Compound	Symmetry	Theory	Result
Mo₃TaW₂	P4mm, No. 99	GGA-PBEsol	ρλ perpendicular to the c-axis 7.952 10⁻¹⁶ Ω m²; ρ0λ along c 8.081 10⁻¹⁶ Ω m²; νH 0.300; vL (polycrystal) 5.585 km s⁻¹; speed of sound (shear waves, polycrystal) 2.986 km s⁻¹; θD from elastic constants 395.8 K
AlRh₃	I4/mmm, No. 139	r²SCAN	ρλ perpendicular to the c-axis 17.62 10⁻¹⁶ Ω m²; ρ0λ along c 17.20 10⁻¹⁶ Ω m²